Simulation summary

Q: What does HSE06 give for Cs2MoBrCl5 in I4mm, No. 107?
A: The sizes of the largest moments within atomic spheres (Mo) is 1.39 μB.

Task: estimate the HSE06 result for KMgVCl6 in C2/c, No. 15.
Answer: sizes of the largest moments within atomic spheres (V) 1.75 μB

Task: estimate the HSE06 result for layered double perovskite La2CuSnO6.
Answer: sizes of the largest moments within atomic spheres (Cu) 0.70 μB

Q: What does HSE06 give for CsCeThTe6 in Amm2, No. 38?
A: The sizes of the largest moments within atomic spheres (Ce) is 1.00 μB.